DFT results

Crystal; Space group; Case; Functional; Remark; Net moment [μB/atom]
Rh2Ni; Pmmn; (001) surface, 15.5 Å film; GGA-PBEsol; -; 0.26
Dy₂ScSi₂; P4/mbm; -; r²SCAN; 4f moments left out; 0.12
Ta₅S₂; I4/mmm; -; rev-vdW-DF2; -; 0.00
TlAg₂MnCl₆; P1; -; r²SCAN+U+rVV10; -; 0.40
AgNiAlF6; P-31c; -; r²SCAN+U; -; 0.22
ZrMoCr; Imma; -; r²SCAN; -; 0.00
Sr3CrS5; P63/mcm; -; r²SCAN; -; 0.00
Co₂Te₃; P3̄1c; -; r²SCAN+rVV10; -; 0.00
FePtF₆; R3̄; -; HSE; -; 0.50
Pd₅InSi; P4/mmm; -; r²SCAN; -; 0.00
RaCo2P2; I4/mmm; -; r²SCAN; -; 0.22
Tl₃WBr₂Cl₆; P1̄; -; r²SCAN+U+rVV10; -; 0.08
La₃Cu₁₁; Immm; -; r²SCAN+rVV10; -; 0.00
Fe₃Al₂Pb; P6̄m2; -; PBEsol+SOC; -; 0.91
Se₃S; P3₁21; -; HSEsol; -; 0.00
Ti₄AuGaC₂; P6̄m2; -; r²SCAN; -; 0.05